LiSmSe2 (P3m1); the free ion's multiplets; effective magnetic moment of the free f ion at 300 K 1.6 μB
YbCu2Ge2 (I4/mmm); the free ion's multiplets; effective magnetic moment of the free f ion at 300 K 4.5 μB